S₄Se₂W₃ (P3m1) by HSE06 with spin–orbit coupling -> intrinsic carrier concentration ni at T = 600 K 2.4e+15 cm^-3, intrinsic carrier concentration ni at T = 900 K 1.3e+17 cm^-3
Rb₂Te₅ (C2/m) by r²SCAN with spin–orbit coupling (remark: The undoped crystal's own electrons and holes change the coefficient by 10 μV/K or more up to 10¹⁸ per cm³ at 600 K and up to 10¹⁹ at 900 K, and the second set's often at heavier doping and lower temperature too. Those values, of which some even have their sign reversed, hang on the gap, and on giving electrons and holes the same relaxation time. r2SCAN usually makes a gap too narrow. HSE06 gives these bands a gap of 0.76 eV) -> intrinsic carrier concentration ni at T = 300 K 2.6e+15 cm^-3, intrinsic carrier concentration ni at T = 600 K 6.7e+17 cm^-3, intrinsic carrier concentration ni at T = 900 K 6.5e+18 cm^-3
AgCuHgSnTe4 (I-4) by HSE06 with spin–orbit coupling -> intrinsic carrier concentration ni at T = 300 K 2.1e+17 cm^-3, intrinsic carrier concentration ni at T = 600 K 2.8e+18 cm^-3, intrinsic carrier concentration ni at T = 900 K 1e+19 cm^-3
ordered Bi₂Te₁.₅Se₁.₅ (R3m) by r²SCAN with spin–orbit coupling (remark: The undoped crystal's own electrons and holes change the coefficient by 10 μV/K or more up to 10¹⁹ per cm³ at 300 K, up to 10²⁰ at 600 K and up to 10²⁰ at 900 K, and the second set's often at heavier doping and lower temperature too. Those values hang on the gap, and on giving electrons and holes the same relaxation time. r2SCAN usually makes a gap too narrow. HSE06 gives these bands a gap of 0.17 eV) -> intrinsic carrier concentration ni at T = 300 K 1.2e+18 cm^-3, intrinsic carrier concentration ni at T = 600 K 1.3e+19 cm^-3, intrinsic carrier concentration ni at T = 900 K 3.5e+19 cm^-3
Zn2TeS (P-4m2) by r²SCAN with spin–orbit coupling -> intrinsic carrier concentration ni at T = 600 K 9.8e+13 cm^-3, intrinsic carrier concentration ni at T = 900 K 1.1e+16 cm^-3
AsBa₂BiCa₂O (I4mm) by HSE06 with spin–orbit coupling -> intrinsic carrier concentration ni at T = 300 K 2.1e+15 cm^-3, intrinsic carrier concentration ni at T = 600 K 3.3e+17 cm^-3, intrinsic carrier concentration ni at T = 900 K 2.4e+18 cm^-3
Ba₂GaOSb (P2₁/m) by r²SCAN with spin–orbit coupling (remark: The undoped crystal's own electrons and holes change the coefficient by 10 μV/K or more up to 10¹⁹ per cm³ at 600 K and up to 10²⁰ at 900 K, and the second set's often at heavier doping and lower temperature too. Those values, of which some even have their sign reversed, hang on the gap, and on giving electrons and holes the same relaxation time. r2SCAN usually makes a gap too narrow. HSE06 gives these bands a gap of 0.51 eV) -> intrinsic carrier concentration ni at T = 300 K 1.3e+16 cm^-3, intrinsic carrier concentration ni at T = 600 K 1.2e+18 cm^-3, intrinsic carrier concentration ni at T = 900 K 8.2e+18 cm^-3
Cu2HfSe3 (C2/m) by HSE06 with spin–orbit coupling -> intrinsic carrier concentration ni at T = 600 K 4.9e+14 cm^-3, intrinsic carrier concentration ni at T = 900 K 5.6e+16 cm^-3
AsKZn (P6₃/mmc) by HSE06 with spin–orbit coupling -> intrinsic carrier concentration ni at T = 600 K 1.4e+14 cm^-3, intrinsic carrier concentration ni at T = 900 K 1.3e+16 cm^-3
As₂SSe₂ (C2/m) by HSE06 with spin–orbit coupling -> intrinsic carrier concentration ni at T = 600 K 4.4e+14 cm^-3, intrinsic carrier concentration ni at T = 900 K 4.9e+16 cm^-3
GaIrMgTi (F-43m) by HSE06 with spin–orbit coupling -> intrinsic carrier concentration ni at T = 900 K 7e+16 cm^-3
AgInMg₂Te₄ (I-42m) by HSE06 with spin–orbit coupling -> intrinsic carrier concentration ni at T = 900 K 3.9e+14 cm^-3